Simulation summary

We ran HSE06+D3 on In2FeSe3S (space group P4_1) and found that its heat of formation is -0.71 eV atom⁻¹.

When Fe3B (space group I-42m) is calculated with SOGGA (remark: doubtful: it includes the strain energy of another functional's geometry), the heat of formation is -0.28 eV atom⁻¹.